First-principles data

When AgCaF6 (space group P-1) is calculated with r2SCAN, the second-order elastic constant C44 is 57.3 GPa, the second-order elastic constant C55 is 25.2 GPa, the second-order elastic constant C66 is 9.9 GPa, the second-order elastic constant C14 is -12.0 GPa, the second-order elastic constant C15 is 2.3 GPa and the second-order elastic constant C16 is -3.1 GPa.
When F on O's site in BiCuW2O8 (space group P-1) (site 2i at 0.5 0.73 0.92) is calculated with HSE06 (remark: further charges may be stable), the charge-state transition level (+/0) referenced to the VBM is 1.42 eV and the charge-state transition level (+/0) under the CBM is 0.93 eV.
We ran r2SCAN on ZrY2Si2 (space group P4/mbm) and found that its density of states at the Fermi level is 0.49 per eV per atom.
When CuY8As3Te4 (space group R-3m) is calculated with r2SCAN+rVV10, the cohesive energy of the solid is 5.16 eV atom⁻¹, the crystallographic density Dx is 5.89 g/cm^3 and the SOC-corrected formation energy is -1.527 eV atom⁻¹.
When ZnLa4Te3 (space group Cmmm) is calculated with r2SCAN+rVV10, the spectral reflectance R(λ) at 450 nm is 23 %, the spectral reflectance R(λ) at 550 nm is 21 %, the spectral reflectance R(λ) at 633 nm is 33 % and the spectral reflectance R(λ) at 650 nm is 36 %.
We ran r2SCAN on Co2MgY (space group Pmma) and found that its crystallographic density Dx is 5.23 g/cm^3, its E_hull (compound itself excluded from the hull) is 20 meV per atom, its cohesive energy of the solid is 3.92 eV atom⁻¹ and its density of states at the Fermi energy is 0.55 per eV per atom.
When Ta2NiO6 (space group P42/mnm) is calculated with r2SCAN+U, the ∂Pa/∂T at constant strain at 300 K is 3.6 MPa/K, the compressive thermal stress along b per unit temperature rise in a fixed cell at 300 K is 3.6 MPa/K and the compressive thermal stress along c per unit temperature rise in a fixed cell at 300 K is 5.1 MPa/K.
When MnMg3N3 (space group P63/mmc) is calculated with r2SCAN, the electron occupation of the 3d subshell per manganese atom is 5.4, the occupied Mn 3d band center relative to the valence band maximum is -2.79 eV, the electron occupation of the 2p subshell per nitrogen atom is 4.7 and the occupied N 2p band center relative to the valence band maximum is -3.47 eV.
When NiY2As2 (space group P63/mmc) is calculated with PET-OMat-S (machine-learned potential), the K0 is 92 GPa.
When PbNb4C2 (space group R-3m) is calculated with r2SCAN, the crystallographic density Dx is 9.207 g/cm^3, the mean nearest-neighbour distance is 2.327 Å, the unit cell dimension a is 3.188 Å, the c lattice constant is 37.07 Å and the average Pb-site bond length (12 nearest neighbors) is 3.156 Å.
When Zn3AgMn (space group Cmcm) is calculated with r2SCAN, the V/N is 14.9 Å^3/atom.
We ran PET-MAD-S 1.6 (machine-learned potential) on Cu3Au2 (space group I4/mmm) and found that its formation enthalpy is -0.03 eV atom⁻¹.